At the HSE level, the (100) face of Co(BF4)F (C2/c, no. 15) (outermost layer F, subsurface F and CoBF, from the bulk band edges) shows a surface electron affinity of 3.40 eV.

According to GGA-PBEsol, the (11-20) surface of Pb3Sn2Se2Te3 (R3m) (4.4 Å film) has a surface energy of 0.26 J/m².

At the r²SCAN level, Lu2Ge2O7 (P4_12_12, no. 92) (at 300 K) shows a frequency below which heat is carried (50%) of 54 cm-1 and a frequency below which heat is carried (90%) of 98 cm-1.

At the MACE-MPA-0 (machine-learned potential) level, CsHO (Cmc21) (+1.5% biaxial strain in the (001) plane) shows a volume of 20.7 Å³ per atom.

According to GGA-PBEsol, FePtCoNi5 (P4/mmm, no. 123) has a density of states within about 0.2 eV of the Fermi level of 1.143 states/eV per atom, a spin polarisation near the Fermi level of -65.59 % and a largest spin moment on one atom of 2.848 μB.

At the r2SCAN+rVV10 level, cubic CaS(100) on a cubic GaP(100) substrate, lattice match 2 shows a work of separation of 0.838 J/m², a shortest distance across of 2.52 Å and an interface dipole of -1.34 eV.

According to r2SCAN+rVV10, Y4SiTe2Se (P2/m, no. 10) has an interband ε2 (0.5 eV) of 16, an interband ε2 (0.75 eV) of 6.2, an interband ε2 (1 eV) of 4.2, an interband ε2 (1.25 eV) of 7.1, an interband ε2 (1.5 eV) of 6.8 and an interband ε2 (2 eV) of 7.9.

At the r2SCAN+rVV10 level, the (041) face of ZnInF3 (Cmcm, no. 63) (outermost layer In, subsurface F, F and Zn, from the bulk band edges) shows a surface electron affinity of 4.29 eV.

At the r²SCAN level, TiNbCu3Al3 (P4mm, no. 99) shows a resistivity at 300 K of 66.0 μΩ cm.

At the r²SCAN level, Ac2PdSiO6 (P2_1/c, no. 14) shows a density of 7.45 g/cm³ and a cohesive energy of 6.22 eV/atom.

At the r²SCAN level, La5Au4In (P4/mmm) shows a states at the Fermi level per eV per atom of its element (La 5d) of 0.96, a states at the Fermi level per eV per atom of its element (La 4f) of 0.11, a states at the Fermi level per eV per atom of its element (Au 5d) of 0.082, a states at the Fermi level per eV per atom of its element (In 5s) of 0.039 and a states at the Fermi level per eV per atom of its element (In 5p) of 0.29.

At the r²SCAN level, Ni4CuZn2 (Immm, no. 71) shows a nearest neighbours (Ni–Ni) of 2.38 Å, a nearest neighbours (Ni–Cu) of 2.40 Å and a nearest neighbours (Zn–Zn) of 2.49 Å.

At the r²SCAN level, Na3RhCl6 (P-31c, no. 163) (at 300 K) shows a frequency below which heat is carried (50%) of 29 cm-1 and a frequency below which heat is carried (90%) of 115 cm-1.

According to r²SCAN, Sc6MnIr5 (Cmmm, no. 65) has a states at the Fermi level of 0.30 per eV per atom.

According to r2SCAN+U+rVV10, CsKFeCl4 (P21) has an electron density of states mass of 26 m_e, an effective density of conduction states at 300 K of 3.3e+21 per cm³, a distance to the next conduction band of its spin of 0.28 eV, a hole mass of 11 m_e, a hole density of states mass of 8.5 m_e and an effective density of valence states at 300 K of 6.2e+20 per cm³.

At the GGA-PBEsol level, GaPS2Se2 (C2, no. 5) shows a mean electron effective mass of 0.64 electron masses.

At the r²SCAN level, Ta4Nb3Mo (P4/mmm, no. 123) shows a plasma frequency of 7.48 eV, a rms Fermi velocity of 5.65 ×10⁵ m/s, a resistivity times mean free path of 5.33 ×10⁻¹⁶ Ω m², a lowest plasma frequency of 6.47 eV, a highest plasma frequency of 7.94 eV and a resistivity times mean free path along best axis of 4.65 ×10⁻¹⁶ Ω m².

At the r²SCAN level, YbCu4Ga8 (I4/mmm) shows a net magnetic moment of 0.00 μB per atom.

According to HSE06 + spin-orbit coupling, ZnMgSe (6.25% Zn)/CdSSe (43.75% Se) grown on InP(001) has an electron barrier from the first layer into the second of -1.183 eV, a hole barrier from the first layer into the second of -0.519 eV, a computed first layer's gap of 3.398 eV and a computed second layer's gap of 1.697 eV.

According to r²SCAN, the (001) surface of Na3BS3 (C2/c) (ending in half a plane of Na over BS3) has a filled surface states above valence top of 0.15 eV and a tensile surface stress averaged over directions of -0.3 N/m.

According to r2SCAN+rVV10, Sc(0001) deposited on Ni2Si(210) (Co2Si type) has a spacing of 1.89 Å.

At the r²SCAN level, YGa3 (P63/mmc) shows a shear modulus of 46 GPa and a Young's modulus of 116 GPa.

According to r²SCAN, Fe3Co5 (R-3m, no. 166) has a resistivity times mean free path along worst axis of 8.15 ×10⁻¹⁶ Ω m² and a spin polarisation of current of 74 %.

At the r²SCAN level, KNa2AlO3 (Pnma, no. 62) shows an energy above hull of 0.0 meV/atom, a cohesive energy of 4.40 eV/atom and a density of 2.75 g/cm³.